Calculated properties

CaMoN3 (space group C2/m, no. 12) | r²SCAN | mean Bader atomic volume of calcium 13.1 Å^3 | mean Bader atomic volume of molybdenum 11.3 Å^3 | mean Bader atomic volume of nitrogen 15.2 Å^3
Li3LaY2Se6 (space group C2/m, no. 12) | r²SCAN | per-axis rms displacement of Li atoms from equilibrium at 298 K 0.228 angstrom | per-axis rms displacement of La atoms from equilibrium at 298 K 0.106 angstrom | per-axis rms displacement of Y atoms from equilibrium at 298 K 0.100 angstrom | per-axis rms displacement of Se atoms from equilibrium at 298 K 0.103 angstrom
CaAg(SeO3)2 (space group C2/c) | r²SCAN | energy above hull (E_hull) 66 meV atom⁻¹ | crystal binding energy relative to isolated atoms 3.98 eV/atom | density 4.44 g/cc
Cu3Nb(PO4)4 (space group Pm, no. 6) | r²SCAN | electronic density of states at the Fermi level N(E_F) 0.071 per eV per atom
CuMgAs2O7 (space group P21/c, no. 14) | r2SCAN+U | energy above hull (E_hull) 2 meV atom⁻¹ | density 4.40 g/cc
LaCu2Zn5 (space group Immm, no. 71) | r²SCAN | electronic density of states at the Fermi level N(E_F) 0.46 per eV per atom
KMgRhCl6 (space group P312, no. 149) | BEEF-vdW (remark: without LO-TO splitting) | ω_max(Γ) 312 cm-1
Ga2GeBi (space group I-42d) | r2SCAN+rVV10 | volume per atom 26.8 A^3/atom
Cu2ZnTiS4 (space group I-42m, no. 121) | r²SCAN | Kurtz–Perry effective second-harmonic generation coefficient d_KP 55.6 pm/V | maximum SHG coefficient d for parallel pump and harmonic polarizations 76.0 pm/V | nonlinear optical Miller delta δ_M 0.079 pm/V
Ga8P3As5 (space group P2, no. 3), neutral V_P (site 2 of 2), 32 atoms per supercell, pure elements as reference | PBEsol | formation enthalpy 3.26 eV
Ti2Ta4Nb5 (space group P-1, no. 2) | r²SCAN | CIELAB lightness L* 75 | CIELAB a* 5 | CIELAB yellow-blue coordinate b* -1 | CIELAB chroma C* 5
Rb3Li3As2 (space group R-3m) | r2SCAN+rVV10 | computed band gap 1.30 eV
Cs5AsS4Br2 (space group Amm2, no. 38) | r2SCAN+rVV10 | energy above hull (E_hull) 86 meV atom⁻¹ | crystal binding energy relative to isolated atoms 3.19 eV/atom | density 3.50 g/cc
TmNiAl2 (space group Cmcm) | r²SCAN | Drude plasma frequency 4.05 eV | v_F,rms 5.25 ×10⁵ m/s | product of electrical resistivity ρ and carrier mean free path λ 17.0 ×10⁻¹⁶ Ω m² | lowest Drude plasma frequency 3.21 eV | ħω_p (max) 4.94 eV | figure of merit ρλ along the optimal transport axis 11.8 ×10⁻¹⁶ Ω m²
La3TaO7 (space group P-1), holes | r2SCAN + spin-orbit coupling (remark: The holes are so heavy that they may hop rather than move in bands, which the calculation assumes) | maximum PF/τ at 300 K 11 ×10¹⁰ W/(m K² s) | maximum PF/τ at 600 K 13 ×10¹⁰ W/(m K² s) | maximum PF/τ at 900 K 13 ×10¹⁰ W/(m K² s)
Ni3Sb (space group Pmmn, no. 59) | r²SCAN | Drude plasma frequency 4.99 eV | v_F,rms 4.12 ×10⁵ m/s | product of electrical resistivity ρ and carrier mean free path λ 8.77 ×10⁻¹⁶ Ω m² | lowest Drude plasma frequency 4.18 eV | ħω_p (max) 5.79 eV | figure of merit ρλ along the optimal transport axis 6.76 ×10⁻¹⁶ Ω m²
Nb12InGa3 (space group Pmmm, no. 47) | r²SCAN | electronic density of states at the Fermi level N(E_F) 1.37 per eV per atom
Ti2TaNbN4 (space group I4/mmm, no. 139) | rev-vdW-DF2 | computed band gap 0.00 eV
MgZrHg (space group P4/nmm, no. 129), using the MgZrZn cell parameters | r²SCAN | bulk modulus 110 GPa
Ca5MgS6 (space group C2/m, no. 12) | SG4 (remark: doubtful: it includes the strain energy of another functional's geometry) | E_f -1.97 eV/atom
YAg3Co4O12 (space group Im-3, no. 204) | HSE06 | computed band gap 2.60 eV
Hg2(H2S)(SH) (space group P1) | r2SCAN+rVV10 | Drude plasma frequency 2.85 eV | v_F,rms 9.44 ×10⁵ m/s | product of electrical resistivity ρ and carrier mean free path λ 57.0 ×10⁻¹⁶ Ω m² | lowest Drude plasma frequency 0.43 eV | ħω_p (max) 4.88 eV | figure of merit ρλ along the optimal transport axis 19.5 ×10⁻¹⁶ Ω m²
Li3SrTcN3 (space group R-3) | r²SCAN | E_f -0.75 eV/atom
CuZnGaS3(021) surface (space group C2221, no. 20) | r²SCAN | specific surface energy 0.64 J m-2
Fe5Co3 (space group R-3m, no. 166) | r²SCAN | worst-axis ρ_0λ 13.4 ×10⁻¹⁶ Ω m² | degree of spin polarization of the current 87 %
hexagonal Ru(10-11)/tetragonal Mo3B2(110) interface | r2SCAN+rVV10 | work of separation W_sep 6.22 J m-2 | minimum atom–atom distance between film and substrate 2.47 angstrom | work function difference (Ru minus Mo3B2) 0.12 eV
AgNO3 (space group R3m, no. 160) | r²SCAN | effective hole mass parallel to the ab plane 1.8 mₑ | hole effective mass along c 12 mₑ
SrAg2SnS4 (space group I222) | r²SCAN | highest polar LO phonon frequency 371 cm-1
InGa2TeSe2 (space group P3m1), +3.6% biaxial strain in the (0001) plane | r2SCAN+D3(BJ) | unit-cell edge length a 4.096 angstrom | length of lattice vector c 24.25 angstrom | density 5.088 g/cc | mean nearest-neighbour (NN) spacing 2.591 angstrom | shortest Te nearest-neighbour distance 2.668 angstrom | longest Te bond length in the first coordination shell 2.672 angstrom
GeSi6C (space group R3m) | PBEsol (remark: without LO-TO splitting) | ω_max(Γ) 734 cm-1
ZnGa2SiAs4 (space group I-42m) | LDA | computed direct band gap 0.529 eV
BaSrIrGe (space group R3m, no. 160) | r2SCAN+rVV10 | Drude plasma frequency 3.44 eV | v_F,rms 4.35 ×10⁵ m/s | product of electrical resistivity ρ and carrier mean free path λ 19.1 ×10⁻¹⁶ Ω m² | lowest Drude plasma frequency 1.27 eV | ħω_p (max) 4.12 eV | figure of merit ρλ along the optimal transport axis 13.6 ×10⁻¹⁶ Ω m²